## Ti2MoSiGe5 (space group C2)
DFT (r2SCAN) results
unit-cell volume: 273.2 Å³
number of formula units Z: 2
volume per atom: 15.18 Å³

## Ti₅Sn₃H₈ (space group P4/mmm)
DFT (r2SCAN) results
unit-cell volume: 181.1 Å³
number of atoms in the cell: 16

## Ti₃Ag (space group Pm3̄m)
EAM (force field) results
unit-cell volume (Z = 1): 71.94 Å³
volume per atom: 17.98 Å³

## InCu3O2 (space group R-3m)
MACE-MPA-0 (machine-learned potential) results
remark: doubtful: it relaxed to a cell whose proportions differ from the given one's by over 8%
unit-cell volume (hexagonal axes, Z = 3): 287.7 Å³